crystal & space group & case & method & remark & result & expt. \\
\hline
LiIrPbH6 & F-43m & - & r2SCAN meta-GGA & - & first-neighbor distance r(Ir–H) 1.67 Å; first-neighbor distance r(Li–H) 2.59 Å; first-neighbor distance r(Pb–H) 2.59 Å & - \\
As2TeSe2 & C2/m & - & r2SCAN+rVV10 & - & bulk elastic modulus 27 GPa & - \\
hexagonal K3P(0001)/tetragonal K2PtCl4(001) heterointerface & - & - & r2SCAN+rVV10 with HSE06 band edges & - & valence band offset ΔE_v (positive if lower in K2PtCl4) 2.12 eV; conduction band offset ΔE_c (positive if lower in K2PtCl4) -0.0780 eV & - \\
Ba4OF6 & P-42m & (001) surface & r2SCAN meta-GGA & - & γ_surf 0.37 J m⁻² & - \\
MgCdSn2As4 & No. 82 & - & r2SCAN+rVV10 and r2SCAN & - & elastic stiffness constant C11 78.1 GPa; elastic stiffness constant C12 45.7 GPa; elastic stiffness constant C13 46.4 GPa; elastic stiffness constant C33 75.6 GPa; elastic stiffness constant C44 34.6 GPa; elastic stiffness constant C66 32.8 GPa & - \\
TmOsB4 & No. 55 & - & r2SCAN meta-GGA & - & bulk elastic modulus 252 GPa & - \\
Ti8ON3 & No. 12 & - & r2SCAN meta-GGA & - & average Bader charge of Ti 0.88 e; average Bader charge of O -1.47 e; average Bader charge of N -1.87 e & - \\
MnCo5Ga6 & No. 71 & - & r2SCAN meta-GGA & - & elastic stiffness constant C11 290 GPa; elastic stiffness constant C12 139 GPa; elastic stiffness constant C13 70.4 GPa; elastic stiffness constant C22 194 GPa; elastic stiffness constant C23 149 GPa; elastic stiffness constant C33 286 GPa & - \\
La14ScSn & No. 123 & - & r2SCAN meta-GGA & - & asymmetry parameter η of the Sc EFG tensor 0.00; asymmetry parameter η of the Sn EFG tensor 0.00 & - \\
LiAlO2 & P63/mmc & at 12 GPa & HSE06+BSE & - & binding energy E_bind of the lowest momentum-direct exciton 0.650 eV; optical gap (lowest bright exciton) 5.489 eV; index of refraction at 589 nm (excitons included) 1.763 & LiAlO2 (orthorhombic, Pna21) at ambient pressure: refractive index 1.604 (at 589 nm, least principal value) \\
rubidium ditungstate & No. 14 & - & r2SCAN+U & - & modulus of rigidity 33 GPa; Young's modulus of elasticity 83 GPa & - \\
Au2AgGe & P4/mmm & - & r2SCAN meta-GGA & - & ρ × λ (worst axis) 12.8 ×10⁻¹⁶ Ω m² & - \\
CsAlTe2 & No. 15 & - & r2SCAN+rVV10 & - & energy above the convex hull 0.0 meV/atom; E_coh 3.38 eV atom⁻¹; calculated density 4.31 g/cm^3; ΔE_f with SOC -0.993 eV atom⁻¹ & - \\
MgZnIn14 & No. 123 & - & r2SCAN meta-GGA & - & Bader volume averaged over Mg sites 8.6 Å³; Bader volume averaged over Zn sites 20.3 Å³; Bader volume averaged over In sites 26.6 Å³ & - \\
Sr3Y4O9 & C2/m & Ca on Y's site & r2SCAN, against HSE06's band edges & - & dopant acceptor ionisation energy from the valence-band edge 1.08 eV; depth of the defect's deepest level from the nearer band edge 1.08 eV & - \\
GaAl5N5P & P3m1 & - & HSE06 hybrid DFT & - & near-Fermi-level density of states (DOS, window half-width ≈ 0.4 eV) 0.067 states/eV per atom & - \\
BaCa2MgSi2O8 & No. 147 & - & r2SCAN meta-GGA & - & ε_inf 3.14; phonon contribution to the static permittivity 9.48; refractive index (RI) 1.77; birefringence magnitude 0.032; normal-incidence reflectivity from ε_∞ 0.078; electronic contribution to the polarizability 17.2 Å³ per formula unit & - \\
Ta3Pd & Cmmm & - & EAM (force field) & doubtful: it relaxed to a cell whose proportions differ from the given one's by over 8% & V/N 17.6 Å³/atom & - \\
Al2C & No. 14 & - & r2SCAN meta-GGA & - & heat of formation -0.12 eV atom⁻¹ & - \\
BaCaCuGeSi2 & Fmmm & - & r2SCAN meta-GGA & - & n(Ba 5p) per atom summed over filled states 6.0; band center ε_5p − E_F of occupied Ba states -13.53 eV; n(Cu 3d) per atom summed over filled states 9.8; band center ε_3d − E_F of occupied Cu states -3.36 eV; n(Ge 4s) per atom summed over filled states 1.5; band center ε_4s − E_F of occupied Ge states -8.69 eV & - \\
LiV3O6(TeO3)2 & No. 2 & - & r2SCAN shifted to the HSE06 gap & - & refractive index n (λ → ∞) 2.26; ε_inf 5.13; index of refraction at 589 nm 2.39; double refraction at long wavelengths 0.195; birefringence at 589 nm 0.268; V_d 12 & - \\
Co3Ni & Cmmm & - & r2SCAN+SOC & - & Ni orbital magnetic moment (spin quantization axis along a) 0.043 Bohr magnetons & - \\
La3YMg2 & No. 10 & - & r2SCAN meta-GGA & - & total magnetic moment per atom 0.00 Bohr magnetons per atom & - \\
PbH3Br & No. 36 & at a pressure of 2.5 GPa & PET-OMat-S+D3(BJ) (machine-learned potential) & - & V/N 16.3 Å³/atom & - \\
Ag4TeO5 & I4/m & (001) surface, 7.8 Å film & r2SCAN+SOC & - & valence band maximum below the vacuum level 5.77 eV & - \\
beta-magnesium sulphate & - & Al substitutional on Mg (AlMg), in the growth regime where the defect forms most readily & r2SCAN with HSE06 band edges & further charges may be stable & formation energy in the +1 charge state with the Fermi level at the valence band maximum -2.23 eV & - \\
Mg3Ir2In3 & No. 189 & - & r2SCAN meta-GGA & - & plasma frequency ω_p 5.54 eV; Fermi velocity v_F (rms) 7.78 ×10⁵ m/s; ρλ 13.5 ×10⁻¹⁶ Ω m²; ω_p,min 4.45 eV; maximum plasma energy ħω_p 6.01 eV; product of bulk resistivity and mean free path (ρ_0λ) along the optimal axis 12.3 ×10⁻¹⁶ Ω m² & - \\
cubic cadmium telluride & - & - & r2SCAN and r2SCAN+rVV10 & signs depend on the cell's orientation & r41 (ionic) -0.68 pm/V & - \\
La6Ir2O & No. 14 & - & r2SCAN meta-GGA & - & V/N 27.7 Å³/atom & - \\
Ti3Mo13 & No. 38 & - & r2SCAN meta-GGA & metallic, and in good metals electrons carry most of the heat & bulk modulus divided by modulus of rigidity 2.30; longitudinal elastic wave velocity (v_l) 6.39 km/s; shear wave velocity 3.35 km/s; Debye-averaged speed of sound 3.75 km/s; characteristic Debye temperature Θ 447 K; minimum lattice thermal conductivity 1.2 W m-1 K-1 & - \\
BaMnB2O5 & No. 14 & (100) surface, top layer O, then Ba & r2SCAN+U & - & energy separation of unfilled surface states below the conduction-band bottom 0.71 eV; directionally averaged tensile surface stress -1.2 N/m & - \\
calcium pentafluoroaluminate & No. 14 & at T = 300 K & r2SCAN meta-GGA & - & median mean free path of heat carriers 4.5 nm; median group velocity v_g of the heat carriers 2.5 km/s; median phonon scattering time for heat-carrying modes 2.0 ps & - \\